Computed values

V2MoPd in P4/nmm | r²SCAN | shear modulus 50.8 GPa | Young's modulus 141 GPa | Poisson ratio 0.39 | density 8.86 g/cm³ | hydrostatic bulk modulus 210 GPa | universal anisotropy index 1.1
LaScSn6 in P4/mmm | r²SCAN | shear modulus 17.8 GPa | Young's modulus 48.8 GPa | Poisson ratio 0.37 | density 7.16 g/cm³ | hydrostatic bulk modulus 61.2 GPa | universal anisotropy index 1.6